{"formula": "orthorhombic MoYB4", "sg": "No. 55", "xc": "r2SCAN", "band center of the strongest IR absorption [cm^-1]": 234, "integrated IR intensity (strongest peak) [km/mol]": 363, "total integrated IR intensity [km/mol]": 1472, "highest polar LO phonon frequency [cm^-1]": 830}
{"formula": "tetragonal GaAgSiS4", "sg": "No. 82", "xc": "r2SCAN", "band center of the strongest IR absorption [cm^-1]": 523, "integrated IR intensity (strongest peak) [km/mol]": 964, "total integrated IR intensity [km/mol]": 2553, "highest polar LO phonon frequency [cm^-1]": 552}
{"formula": "tetragonal BiCaS2F", "sg": "No. 129", "xc": "r2SCAN+rVV10 and r2SCAN", "band center of the strongest IR absorption [cm^-1]": 72, "integrated IR intensity (strongest peak) [km/mol]": 3004, "total integrated IR intensity [km/mol]": 4816, "highest polar LO phonon frequency [cm^-1]": 426}
{"formula": "monoclinic C8H14O12Sr2", "sg": "No. 14", "xc": "r2SCAN+rVV10 and r2SCAN", "band center of the strongest IR absorption [cm^-1]": 3228, "integrated IR intensity (strongest peak) [km/mol]": 3722, "total integrated IR intensity [km/mol]": 20288, "highest polar LO phonon frequency [cm^-1]": 3639}